According to DFT (PBEsol), PdPtSi in P-62m has a ρ(300 K) for 8 nm × 8 nm wire of 37.6 uOhm cm.